Q: What does r2SCAN+rVV10 give for a-HfO2–Ta2O5 (82.4 mol% HfO2, 17.6 mol% Ta2O5) (remark: a learned potential made the glass)?
A: The high-frequency relative permittivity (ε_∞) is 4.36 and the relative permittivity ε_r (static) is 20.2.